Calculated properties

crystalline Mo3TiC4 gate on a-ZrO2, with 7 interfacial O atoms per nm²
functional: r²SCAN
remark: a learned potential made the glass
metal work function after separation from the dielectric: 5.833 eV

Rb2CdF2Cl2 [I4/mmm]
functional: r2SCAN+D3(BJ)
ε_s: 5.9